Crystal	Symmetry	Functional	Cell volume [Å³]	Number of formula units Z
Ge2 Pt3	Cmcm	DFT-PBE	331.7	4